Calculated properties

monoclinic Na2ZnHf2Se6 in C2/m, #12; r²SCAN; electronic band gap at the r2SCAN level without SOC 1.35 eV
orthorhombic Cu2C3N3H3I2 in Cmc21, #36; r²SCAN; electronic band gap at the r2SCAN level without SOC 1.08 eV